First-principles data

With hybrid DFT (HSE06), we obtain for Cs3Ca2PbF9 (P-3m1) a calculated energy gap of 6.65 eV.

With HSE06+D3(BJ), we obtain for Al2Ca2Te5 (P-3m1) a calculated energy gap of 1.09 eV.

Calculations on ZnCo(PO4)(OH) (P-1) with hybrid DFT (HSE06) yield a calculated energy gap of 4.43 eV.

With DFT (PBEsol), we obtain for W13Ta3 (Amm2) a calculated energy gap of 0.00 eV.

Calculations on ScTlFr2F6 (Fm-3m) with hybrid DFT (HSE06) yield a calculated energy gap of 6.26 eV.

With r2SCAN+D3(BJ), we obtain for Ag4SeF2 (P2_1/m) a calculated energy gap of 0.00 eV.

With hybrid DFT (HSE06), we obtain for yttrium tritelluride (Cmcm) a calculated energy gap of 0.00 eV.

With hybrid DFT (HSE06), we obtain for Au4KCs3 (Pmmm) a calculated energy gap of 0.63 eV.

With hybrid DFT (HSE06), we obtain for Sr2GeS4 (Pnma) a calculated energy gap of 3.31 eV.

With HSE06+D3, we obtain for SnCl3Br (Pmn2_1) (under 1 GPa) a calculated energy gap of 4.24 eV.

Calculations on Rb2NaScAt6 (Fm-3m) with hybrid DFT (HSE06) yield a calculated energy gap of 2.91 eV.

Calculations on Bi6Se5 (C2/m) with hybrid DFT (HSE06) yield a calculated energy gap of 0.00 eV.